DFT results

With DFT-r2SCAN, we obtain for NbVB2 (space group Amm2) a nearest neighbours (B–B) of 1.82 Å, a nearest neighbours (V–B) of 2.29 Å and a nearest neighbours (Nb–B) of 2.35 Å.
With r²SCAN+rVV10, we obtain for KNpSn2Cl8 (space group P-1) a nearest neighbours (Sn–Cl) of 2.53 Å, a nearest neighbours (Np–Cl) of 2.74 Å and a nearest neighbours (K–Cl) of 3.06 Å.
Calculations on TiFe2B4 (space group Immm) with DFT-r2SCAN yield a nearest neighbours (B–B) of 1.75 Å, a nearest neighbours (Fe–B) of 2.16 Å and a nearest neighbours (Ti–B) of 2.32 Å.
Calculations on Y2ScAl6 (space group P6/mmm) with DFT-r2SCAN yield a nearest neighbours (Al–Al) of 2.58 Å, a nearest neighbours (Sc–Al) of 3.09 Å and a nearest neighbours (Y–Al) of 3.13 Å.
With DFT-r2SCAN, we obtain for Co7Ir3 (space group Amm2) a nearest neighbours (Co–Co) of 2.47 Å and a nearest neighbours (Co–Ir) of 2.56 Å.
With DFT-r2SCAN, we obtain for YScO3 (space group Imma) a nearest neighbours (Sc–O) of 2.06 Å and a nearest neighbours (Y–O) of 2.20 Å.
Calculations on YSc2Ga2 (space group P4/mbm) with DFT-r2SCAN yield a nearest neighbours (Sc–Ga) of 2.81 Å and a nearest neighbours (Y–Ga) of 3.05 Å.
Calculations on C7H8N2O4 (space group P-1) with r²SCAN+rVV10 yield a nearest neighbours (H–N) of 1.03 Å, a nearest neighbours (H–O) of 1.04 Å, a nearest neighbours (C–H) of 1.08 Å and a nearest neighbours (C–O) of 1.23 Å.
With DFT-r2SCAN, we obtain for Sr4Co3C5 (space group P-1) a nearest neighbours (C–C) of 1.30 Å, a nearest neighbours (Co–C) of 1.82 Å and a nearest neighbours (Sr–C) of 2.71 Å.
Calculations on Ag7PbF12 (space group Cm) with DFT-r2SCAN yield a nearest neighbours (Ag–F) of 2.11 Å and a nearest neighbours (Pb–F) of 2.38 Å.
Calculations on BaMg2Se3 (space group Immm) with r²SCAN+rVV10 yield a nearest neighbours (Mg–Se) of 2.58 Å and a nearest neighbours (Ba–Se) of 3.40 Å.
With DFT-r2SCAN, we obtain for Sc2Pd9Zn (space group P4/mmm) a nearest neighbours (Pd–Pd) of 2.74 Å, a nearest neighbours (Pd–Zn) of 2.74 Å and a nearest neighbours (Sc–Pd) of 2.78 Å.